N on S's site in Ag2MgSnS4 [P-42m] was studied in r²SCAN with HSE06 band edges, where its acceptor level (0/-) above E$_v$ equals 0.90 eV and its acceptor level (0/-) below E$_c$ equals 0.70 eV. Within r²SCAN + SOC, Ag$_2$Bi$_2$O$_2$SeS [P4mm] (remark: The undoped crystal's own electrons and holes change the coefficient by 10 μV/K or more up to 10¹⁸ per cm³ at 600 K and up to 10¹⁹ at 900 K, and the second set's often at heavier doping and lower temperature too. Those values, of which some even have their sign reversed, hang on the gap, and on giving electrons and holes the same relaxation time. r2SCAN usually makes a gap too narrow. HSE06 gives these bands a gap of 0.92 eV) is found to have an intrinsic σ/τ at 300 K of 4.4e-05 ×10¹⁸ per Ω m s, an intrinsic σ/τ at 600 K of 0.028 ×10¹⁸ per Ω m s and an intrinsic σ/τ at 900 K of 0.31 ×10¹⁸ per Ω m s.